- Sc3O4 (Fd-3m): DFT (r2SCAN) unit cell volume (56 atoms) 694.4 Å³